First-principles data

formula, space group, functional, result
Sc3CSeF, P21/m, r²SCAN, unit-cell volume (Z = 2) 194.8 Å³
tetragonal Rh₄Mo, I4/mmm, r²SCAN, unit-cell volume 140.7 Å³; number of formula units Z 2
orthorhombic Pb₂SbNbO₆, Amm2, MACE-MPA-0 (machine-learned potential), unit-cell volume 331.8 Å³; number of formula units Z 2
orthorhombic Sn₃PdP₄, Pmm2, r²SCAN, unit-cell volume (Z = 1) 195.8 Å³